{"compound": "Ge2Ni8Si", "space_group": "Immm", "method": "DFT-r2SCAN", "formation energy per atom [eV/atom]": -0.3}
{"compound": "intermetallic AmBi", "space_group": "R-3m", "method": "DFT-r2SCAN", "formation energy per atom [eV/atom]": -0.8}